Simulation summary

r²SCAN+rVV10 run on Br6CaInNa in P-31c finished: hole mass (in the ab plane) = 18 m_e, hole mass (along c) = 1.1 m_e
r²SCAN+U run on AmO6U2 in P2 finished: hole mass (at 5° from the normal to the bc plane) = 3.3 m_e, hole mass (along b) = 4.3 m_e, hole mass (at 5° from c) = 8.5 m_e